First-principles data

DFT-r2SCAN predicts that InZr₃ (Pm3̄n, no. 223) has a unit cell volume of 179.8 Å³, a number of atoms in the cell of 8 and a volume per atom of 22.48 Å³. DFT-r2SCAN predicts that Au₄Ti₄C₃ (P6̄m2, no. 187) has a unit cell volume (22 atoms) of 300.1 Å³.